DFT-r2SCAN predicts that Ga3Ni2 (Cm, No. 8) has a volume of the unit cell of 543.6 Å³ and a number of atoms in the cell of 40.
DFT (LDA) gives Al2Ni5U (I4/mmm, No. 139) a volume of the unit cell (16 atoms) of 197.0 Å³.
r2SCAN+rVV10 predicts that CaGeI4 (C2/m) has a volume of the unit cell of 455.0 Å³ and a number of atoms in the cell of 12.
BLYP gives Fe4PrP12 (Im-3, No. 204) a volume of the unit cell of 510.3 Å³, a number of formula units Z of 2 and a volume per atom of 15.01 Å³.
DFT-r2SCAN predicts that HfVMoC2 (R3m) has a volume of the unit cell (hexagonal axes) of 180.6 Å³ and a number of atoms in the cell of 15.
DFT-PBEsol gives tetragonal GaAgS2 a volume of the unit cell (16 atoms) of 335.2 Å³.
DFT-r2SCAN gives ZrCu5Al7 (Imm2) a volume of the unit cell of 367.4 Å³ and a number of atoms in the cell of 26.
DFT-HSE06 predicts that SrLiP (P4/nmm, No. 129) has a volume of the unit cell (Z = 2) of 129.7 Å³.
PBE+D3 gives InGaAsSb (P3m1) a volume of the unit cell of 116.1 Å³ and a number of formula units Z of 1.
DFT-PBEsol gives KLaRu2O6 (P4/mmm) a volume of the unit cell (10 atoms) of 119.2 Å³.
DFT-PBEsol gives VTi3C2N2 (R-3m, No. 166) a volume of the unit cell (hexagonal axes, 24 atoms) of 224.6 Å³ and a volume per atom of 9.360 Å³.
DFT-HSE06 gives Ru3Mo (P6_3/mmc, No. 194) a volume of the unit cell of 109.5 Å³ and a number of atoms in the cell of 8.